HSE06 gives an O substitutional on Sb in ordered Ga0.8Al0.2Sb (space group R3m) (3a site at (0, 0, 0.85)) a transition level above valence band (+1/-1) of 0.46 eV and a transition level below conduction band (+1/-1) of 0.51 eV.
r²SCAN+rVV10 gives CsTbSe4 (space group P4/nbm) a distance to the next valence band of 0.75 eV.